Calculated properties

Pd2MnV in P4/mmm by r2SCAN -> computed band gap 0.00 eV
Lu7CsSe11 in Cmce by PBEsol -> computed band gap 1.26 eV
Rb2Fr3IO6 in C2/m by HSE06 -> computed band gap 2.91 eV
Ba3NiRu2Ir3As6 in F222, +1.2% biaxial strain in the (100) plane by HSE06 -> computed band gap 0.00 eV